Simulation summary

NNbZr3 [Pm-3m] / r²SCAN / real permittivity ε′ at 633 nm: -4.1 / ε″(633 nm): 22
FeNiGe4 [I4/mcm] / r²SCAN (remark: The state that began with all its spins parallel has lost its moments, and lies 104 meV per spin above this order in r2SCAN, which is far less than parallel spins do in the model. So its spins don't follow the model, and none of these values can be relied on) / critical temperature for antiferromagnetic order: 543 K / magnetic ordering temperature in the mean-field approximation: 747 K / Curie–Weiss temperature: -930 K / magnon bandwidth: 268 meV / maximum magnon velocity v_max: 150 km/s / magnon velocity (minimum): 83 km/s
Co4MoRu [F-43m] / GGA-PBEsol / ΔHf: 0.05 eV atom⁻¹
AgSb3 [R-3m] / r2SCAN+rVV10 / L* value: 93 / CIELAB a* (+ red, − green): -1 / CIE b*: -1 / C* (CIELAB color): 1